First-principles data

When LiZn2BO4 [Pmn21] is calculated with r²SCAN, the cell volume V is 151.7 Å³ and the number of atoms in the cell is 16.
We ran r²SCAN on NaAgZr2F11 [P-1] and found that its unit cell volume is 224.1 Å³, its number of formula units Z is 1 and its volume per atom is 14.94 Å³.